{"formula": "IBrCl", "sg": "C2/m", "xc": "r²SCAN+rVV10", "volume of the conventional unit cell (12 atoms) [Å³]": 426.8}